- Zr4NS5 (C2/m): r2SCAN shear modulus 57.9 GPa, Young's modulus 141 GPa, Poisson ratio 0.22, density 4.69 g/cm³, hydrostatic bulk modulus 81.1 GPa, universal anisotropy index 0.40
- Ca2La2Sb2N (I4/mmm): r²SCAN+rVV10 shear modulus 38.4 GPa, Young's modulus 96.0 GPa, Poisson ratio 0.25, density 5.43 g/cm³, hydrostatic bulk modulus 64.3 GPa, universal anisotropy index 0.67
- CaMg$_2$P$_2$ (No. 164): r2SCAN shear modulus 45.9 GPa, Young's modulus 110 GPa, Poisson ratio 0.20, density 2.32 g/cm³, hydrostatic bulk modulus 61.0 GPa, universal anisotropy index 0.05
- Rh$_2$PtGe$_4$ (No. 12): r2SCAN shear modulus 66.6 GPa, Young's modulus 173 GPa, Poisson ratio 0.30, density 9.99 g/cm³, hydrostatic bulk modulus 135 GPa, universal anisotropy index 1.3
- HoZrSb (No. 139): r²SCAN+rVV10 shear modulus 45.1 GPa, Young's modulus 115 GPa, Poisson ratio 0.28, density 8.47 g/cm³, hydrostatic bulk modulus 85.8 GPa, universal anisotropy index 0.65
- Mg$_8$IrAu$_2$ (No. 12): r2SCAN shear modulus 29.9 GPa, Young's modulus 77.9 GPa, Poisson ratio 0.30, density 6.23 g/cm³, hydrostatic bulk modulus 64.3 GPa, universal anisotropy index 0.81
- MnCrN$_2$ (No. 194): r2SCAN shear modulus 129 GPa, Young's modulus 320 GPa, Poisson ratio 0.24, density 6.30 g/cm³, hydrostatic bulk modulus 203 GPa, universal anisotropy index 0.69
- Ba3SrZrW3O6N6 (Cc): r²SCAN+rVV10 shear modulus 64 GPa, Young's modulus 165 GPa
- Co2RhSi2 (P4/mbm): r2SCAN shear modulus 106 GPa, Young's modulus 276 GPa, Poisson ratio 0.31, density 8.11 g/cm³, hydrostatic bulk modulus 238 GPa, universal anisotropy index 0.08
- Ca$_2$Ir$_2$Sn$_3$ (No. 12): r2SCAN shear modulus 43.8 GPa, Young's modulus 113 GPa, Poisson ratio 0.29, density 8.69 g/cm³, hydrostatic bulk modulus 85.5 GPa, universal anisotropy index 0.66
- Y2SiTe (R-3m): r2SCAN shear modulus 42 GPa, Young's modulus 103 GPa
- HfGe3O8 (P-3m1): PBEsol shear modulus 121 GPa, Young's modulus 300 GPa
- ordered BeSe$_{0.5}$S$_{0.5}$ (No. 122): r2SCAN shear modulus 63.2 GPa, Young's modulus 153 GPa, Poisson ratio 0.21, density 3.40 g/cm³, hydrostatic bulk modulus 88.1 GPa, universal anisotropy index 0.36
- MnZn$_6$ (No. 166): r2SCAN shear modulus 41.3 GPa, Young's modulus 107 GPa, Poisson ratio 0.29, density 7.14 g/cm³, hydrostatic bulk modulus 86.1 GPa, universal anisotropy index 1.3
- MgSn$_2$As$_2$ (No. 166): r²SCAN+rVV10 shear modulus 32.9 GPa, Young's modulus 82.4 GPa, Poisson ratio 0.25, density 5.76 g/cm³, hydrostatic bulk modulus 54.6 GPa, universal anisotropy index 0.42
- V12Ni (R-3m): r2SCAN shear modulus 64 GPa, Young's modulus 171 GPa